Na3CaYS4 in P-43m, #215, keeping the Na3CaYSe4 lattice by PBE0@PBE -> calculated energy band gap 4.35 eV